Q: What does r²SCAN shifted to the HSE06 gap give for Fr3(B12H12)Br in R-3m?
A: The onset of direct absorption at 1 per μm is 5.73 eV, the theoretical onset above band gap is 0.07 eV, the onset of direct absorption at 10 per μm is 6.94 eV, the direct absorption at 589 nm is 0.00 per μm and the efficiency of an ideal solar cell 0.5 μm thick by direct absorption is 0.0 %.

Task: estimate the r²SCAN shifted to the HSE06 gap result for Tl3Mg2SnF9 in P-3m1.
Answer: onset of direct absorption at 1 per μm 4.31 eV, theoretical onset above band gap 0.08 eV, onset of direct absorption at 10 per μm 4.49 eV, direct absorption at 589 nm 0.00 per μm and efficiency of an ideal solar cell 0.5 μm thick by direct absorption 0.0 %

Q: What does r²SCAN shifted to the HSE06 gap give for RbInO2 in R-3m?
A: The onset of direct absorption at 1 per μm is 3.91 eV, the theoretical onset above band gap is 0.29 eV, the onset of direct absorption at 10 per μm is 4.64 eV, the direct absorption at 589 nm is 0.00 per μm and the efficiency of an ideal solar cell 0.5 μm thick by direct absorption is 0.1 %.

Task: estimate the r²SCAN+rVV10 shifted to the HSE06 gap result for C21H30AuF6Sb in R3.
Answer: onset of direct absorption at 1 per μm 4.84 eV, theoretical onset above band gap 0.15 eV, onset of direct absorption at 10 per μm 6.06 eV, direct absorption at 589 nm 0.00 per μm and efficiency of an ideal solar cell 0.5 μm thick by direct absorption 0.0 %

Task: estimate the r²SCAN+rVV10 shifted to the HSE06 gap result for C14H16O8S in P2_1.
Answer: onset of direct absorption at 1 per μm 5.03 eV, theoretical onset above band gap 0.01 eV, onset of direct absorption at 10 per μm 5.12 eV, direct absorption at 589 nm 0.00 per μm and efficiency of an ideal solar cell 0.5 μm thick by direct absorption 0.0 %

Task: estimate the r²SCAN+rVV10 shifted to the HSE06 gap result for C4H10Al3FNO13P3 in P-1.
Answer: onset of direct absorption at 1 per μm 7.37 eV, theoretical onset above band gap 0.60 eV, onset of direct absorption at 10 per μm 9.36 eV, direct absorption at 589 nm 0.00 per μm and efficiency of an ideal solar cell 0.5 μm thick by direct absorption 0.0 %

Task: estimate the r²SCAN shifted to the HSE06 gap result for Sn3(AsO4)F3 in R3.
Answer: onset of direct absorption at 1 per μm 4.69 eV, theoretical onset above band gap 0.04 eV, onset of direct absorption at 10 per μm 4.92 eV, direct absorption at 589 nm 0.00 per μm and efficiency of an ideal solar cell 0.5 μm thick by direct absorption 0.0 %

Q: What does r²SCAN shifted to the HSE06 gap give for Bi2Mg4O9 in P-3c1?
A: The onset of direct absorption at 1 per μm is 2.89 eV, the theoretical onset above band gap is 0.04 eV, the onset of direct absorption at 10 per μm is 3.38 eV, the direct absorption at 589 nm is 0.00 per μm and the efficiency of an ideal solar cell 0.5 μm thick by direct absorption is 5.9 %.

Q: What does r²SCAN+rVV10 shifted to the HSE06 gap give for C12H16BN6NaS3 in P-1?
A: The onset of direct absorption at 1 per μm is 4.29 eV, the theoretical onset above band gap is 0.08 eV, the onset of direct absorption at 10 per μm is 4.58 eV, the direct absorption at 589 nm is 0.00 per μm and the efficiency of an ideal solar cell 0.5 μm thick by direct absorption is 0.0 %.

Q: What does r²SCAN shifted to the HSE06 gap give for Na2CaF4 in I4_1/amd?
A: The onset of direct absorption at 1 per μm is 8.92 eV, the theoretical onset above band gap is 0.03 eV, the onset of direct absorption at 10 per μm is 9.56 eV, the direct absorption at 589 nm is 0.00 per μm and the efficiency of an ideal solar cell 0.5 μm thick by direct absorption is 0.0 %.

Q: What does r²SCAN+rVV10 shifted to the HSE06 gap give for CeSCl in P2_1/c?
A: The onset of direct absorption at 1 per μm is 3.42 eV, the theoretical onset above band gap is 0.01 eV, the onset of direct absorption at 10 per μm is 3.50 eV, the direct absorption at 589 nm is 0.00 per μm and the efficiency of an ideal solar cell 0.5 μm thick by direct absorption is 1.5 %.

Task: estimate the r²SCAN+rVV10 shifted to the HSE06 gap result for C4H4BrCuO4PS in P2_1/c.
Answer: onset of direct absorption at 1 per μm 3.42 eV, theoretical onset above band gap 0.14 eV, direct absorption at 589 nm 0.00 per μm and efficiency of an ideal solar cell 0.5 μm thick by direct absorption 1.7 %